With DFT-r2SCAN, we obtain for YCuF6 in R-3 a net moment of 0.00 μB/formula unit.